Computed values

TiNi5Te2 (I4/mmm)
functional: r²SCAN
conventional cell volume (Z = 2): 266.9 Å³

Ba₆PtCu (R3̄)
functional: r²SCAN
conventional cell volume (hexagonal axes, 24 atoms): 1237 Å³

Ag2InGaTe4 (I-42m)
functional: PBEsol
conventional cell volume: 502.4 Å³
number of formula units Z: 2

Sn4SSe3 (Pm)
functional: LDA
conventional cell volume: 197.0 Å³
number of formula units Z: 1

MoPbO₄ (P2₁3)
functional: HSE06
conventional cell volume (24 atoms): 422.0 Å³
volume per atom: 17.58 Å³

α-RuP4 (P21/c)
functional: r²SCAN
conventional cell volume (10 atoms): 155.0 Å³

FeNi₉Cu₂ (P4/mmm)
functional: r²SCAN
conventional cell volume: 129.2 Å³
number of formula units Z: 1

RbGaC₂O₆ (R3̄)
functional: mBEEF
conventional cell volume (hexagonal axes): 389.1 Å³
number of formula units Z: 3
volume per atom: 12.97 Å³

In₃Ga₂P₂As₃ (R3m)
functional: GFN1-xTB (tight binding)
conventional cell volume (hexagonal axes): 758.9 Å³
number of atoms in the cell: 30
volume per atom: 25.30 Å³

Ta₂MoN₃ (R32)
functional: HSE06
conventional cell volume (hexagonal axes, Z = 3): 187.4 Å³

NbPdGe (P63/mmc)
functional: HSE06
conventional cell volume: 94.14 Å³
number of formula units Z: 2

beta-BaZrF₆
functional: r2SCAN+D3(BJ)-ATM
conventional cell volume: 475.2 Å³
number of atoms in the cell: 32
volume per atom: 14.85 Å³

In₂BN₃ (P6₃mc)
functional: PBEsol
conventional cell volume: 146.0 Å³
number of formula units Z: 2
volume per atom: 12.16 Å³

LaPt₄Zn₂ (I4/mmm)
functional: r2SCAN+rVV10
conventional cell volume: 240.2 Å³
number of atoms in the cell: 14
volume per atom: 17.16 Å³

Cu11ZnGa4 (Pm-3m)
functional: r²SCAN
conventional cell volume: 196.8 Å³
number of atoms in the cell: 16

B2 ScRu
functional: LDA
conventional cell volume (Z = 1): 30.73 Å³